compound & symmetry & case & functional & remark & highest Γ-point phonon frequency [cm-1] \\
\hline
InAlWO₆ & No. 163 & +1% biaxial strain in the (0001) plane & r²SCAN+D3(BJ)-ATM & without LO-TO splitting & 822 \\